Calculated properties

## Ir2S3 (Pbcn)
r²SCAN results
Frohlich coupling strength for holes: 0.085
E_b (hole polaron): 2.9 meV
hole effective mass including the polaron correction: 0.89 mₑ
mean energy of the longitudinal polar phonons: 34 meV